First-principles data

B20 CoSi [P213] / AM05 / energy of formation -0.8 eV/atom; vs experimental value: formation enthalpy -24 kcal/mol (FeSi type)
orthorhombic In₂Ga₂AlAs₅ [Imm2, orthorhombic] / AM05 (remark: doubtful: it includes the strain energy of another functional's geometry) / energy of formation -0.3 eV/atom
orthorhombic Cr₂Ni₃Pt₃ [Fmmm, orthorhombic] / DFT-HSE06 (remark: doubtful: the cell isn't fully relaxed) / energy of formation -0.3 eV/atom
orthorhombic Ru₃CuAl₄ [Pmmm, orthorhombic] / BLYP (remark: doubtful: it includes the strain energy of another functional's geometry) / energy of formation -0.6 eV/atom
orthorhombic dibarium germanate [Pnma, orthorhombic] / r2SCAN+rVV10 / energy of formation -2.8 eV/atom
monoclinic Pt₂Ge₃ [P2₁/m, monoclinic] / DFT-r2SCAN / energy of formation -0.4 eV/atom
rhombohedral SrIrGe₂ [R3̄m, rhombohedral] / BEEF-vdW / energy of formation -0.5 eV/atom
cubic ytterbium hexaboride [Pm3̄m, cubic] / BEEF-vdW / energy of formation -0.4 eV/atom
Fe₂.₂₅Cu₀.₇₅Sn [P6₃/mmc, hexagonal], randomly mixed alloy / DFT-r2SCAN / energy of formation 0.1 eV/atom
tetragonal CdSc₂CSn [P4/mmm, tetragonal] / WC / energy of formation -0.4 eV/atom
tetragonal NiGe₃P₄ [I4̄2m, tetragonal] / DFT-r2SCAN / energy of formation -0.2 eV/atom
orthorhombic ZrW₆Mo₅ [Immm, orthorhombic] / DFT-r2SCAN / energy of formation 0.0 eV/atom
CuIr3In8 [Pm-3m] / DFT-r2SCAN / energy of formation -0.2 eV/atom
GGG garnet / DFT-PBEsol / energy of formation -2.6 eV/atom
monoclinic Ca₂MgMoO₆ [C2/m, monoclinic] / DFT-r2SCAN / energy of formation -2.9 eV/atom
tetragonal RaWO₄ [I4₁/a, tetragonal] / DFT-r2SCAN / energy of formation -2.8 eV/atom
SrPdAuSn2 [P4/nmm] / DFT-r2SCAN / energy of formation -0.7 eV/atom
monoclinic tantalum(V) oxide [C2/m, monoclinic] / DFT (LDA) (remark: doubtful: it includes the strain energy of another functional's geometry) / energy of formation -3.0 eV/atom; vs experimental value: Ta2O5 (phase not stated): formation enthalpy -2091.6 kJ/mol (298 K)
hexagonal RuZn₂Ge [P6₃/mmc, hexagonal] / DFT-PBEsol / energy of formation -0.1 eV/atom
orthorhombic ordered Ga₀.₂₅Al₀.₇₅As [Pmm2, orthorhombic] / r2SCAN+D4 / energy of formation -0.6 eV/atom
monoclinic LaIn₂BiSe₄ [P2/m, monoclinic] / MACE-MPA-0 (machine-learned potential) / energy of formation -0.9 eV/atom
Na2Se5 [C2/m] / DFT-HSE06 / energy of formation -0.5 eV/atom
hexagonal ordered W₀.₈₇₅Mo₀.₁₂₅Se₂ [P6̄m2, hexagonal] / r2SCAN+rVV10 / energy of formation -0.6 eV/atom
Ca2AsI [R-3m] / r2SCAN+rVV10 / energy of formation -1.7 eV/atom